First-principles data

TiAu3 [I4/mmm] was studied in HISS, where its cell volume equals 134.4 Å³ and its number of atoms in the cell equals 8.
Within PET-OMAD-S (machine-learned potential), tetragonal Ge4Hf3Sb4Zr [#107] is found to have a cell volume of 487.3 Å³ and a number of atoms in the cell of 24.